Calculated properties

At the PBEsol level, the (10-11) surface of YScO3 (R-3) (4.5 Å film) shows a surface energy of 1.42 J/m². According to r²SCAN, a (211)-oriented surface of cubic antiperovskite Sr3PbO has a surface energy of 0.76 J/m². According to r²SCAN, a (211)-oriented surface of tetragonal ordered AlSb0.5P0.5 (I-42d) has a surface energy of 0.88 J/m². At the r²SCAN level, a (100)-oriented surface of tetragonal GdSc4Fe5 (P4/m) shows a surface energy of 1.31 J/m². At the r2SCAN+rVV10 level, a (001)-oriented surface of tetragonal Ac2Th (I4/mmm) shows a surface energy of 0.67 J/m². According to r²SCAN, a (112)-oriented surface of TiNiSi-type MnCoSi has a surface energy of 2.07 J/m². At the PBEsol level, a (0001)-oriented surface of hexagonal HfTa2W2B4C3 (P-6m2) shows a surface energy of 4.14 J/m². At the r2SCAN+rVV10 level, a (102)-oriented surface of tetragonal TlBi7O8Cl8 (P4mm) shows a surface energy of 0.49 J/m². At the r²SCAN level, a (100)-oriented surface of cubic Ba2YPaO6 (Fm-3m) shows a surface energy of 0.94 J/m². At the r2SCAN+rVV10 level, a (01-12)-oriented surface of rhombohedral Y2NiBi2 (R3m) (spin-paired calculation) shows a surface energy of 1.28 J/m². At the r²SCAN level, a (010)-oriented surface of orthorhombic Sc3Sb2Se (Immm) (Sc3Sb2Se termination above Sc3Sb2Se) shows a surface energy of 0.54 J/m². At the HSE06 level, a (110)-oriented surface of cubic AuSnBi (F-43m) (7.2 Å thick) (remark: doubtful: it includes the strain energy of another functional's geometry) shows a surface energy of 0.38 J/m².